Computed values

| formula | space group | case | functional | result |
|---|---|---|---|---|
| Ag2Cr2TiSe6 | P-31m | - | r²SCAN | volume 21.1 Å³ per atom |
| Al0.125Ga0.875As0.8125P0.1875/gallium arsenide interface, pseudomorphic on GaAs(001) | - | - | HSE06 with spin–orbit coupling | electron barrier from the first layer into the second -0.161 eV; hole barrier from the first layer into the second -0.131 eV; calculated first layer's gap 1.60 eV; calculated second layer's gap 1.30 eV |
| chalcopyrite ZnSiN2 | - | - | r²SCAN | volume 10.2 Å³ per atom |
| Pt2GaSn | #62 | - | r²SCAN | interband ε2 (3 eV) 9.3; interband ε2 (5 eV) 9.7 |
| SrCaRh4 | F-43m | - | r²SCAN | absorption of a small sphere in water (400 to 700 nm) 20 μm²/μm³; absorption of a small sphere in water (700 to 1350 nm) 2.9 μm²/μm³ |
| Mn3Sn2Ge | #191 | 119Sn Mössbauer effect | r²SCAN | isomer shift against CaSnO3 or SnO2 (Sn) 1.80 mm/s; quadrupole splitting (Sn) 1.91 mm/s; field gradient Vzz (Sn) -23.1 ×10²¹ V/m²; field gradient's asymmetry (Sn) 0.00 |
| Na2HfCl6 | #148 | - | r²SCAN+rVV10 shifted to the HSE06 gap | refractive index at long wavelengths 1.74; electronic permittivity 3.03; refractive index at 589 nm 1.77; birefringence at long wavelengths 0.012; birefringence at 589 nm 0.012; Abbe number 33 |
| CsPbBr3 | #167 | +3% biaxial strain parallel to (0001), zero out-of-plane strain | HSE06 | lowest optical phonon at the zone centre (negative if imaginary) -26.30 cm⁻¹ |